Computed values

Ga<sub>5</sub>Gd<sub>3</sub>O<sub>12</sub> (Ia-3d, cubic) by HSEsol -> Debye temperature T<sub>D</sub> 520 K; vs observed: Debye temperature = 515 K (garnet, from elastic constants)
CsH<sub>2</sub>PO<sub>4</sub> (P2<sub>1</sub>/m, monoclinic) by PBE0 -> Debye temperature T<sub>D</sub> 230 K
Mg<sub>2</sub>Y<sub>3</sub>Ca (P4/mmm, tetragonal) by DFT-r2SCAN (remark: metallic, and in good metals electrons carry most of the heat) -> Debye temperature T<sub>D</sub> 267 K, minimum lattice thermal conductivity κ<sub>min</sub> 0.54 W/mK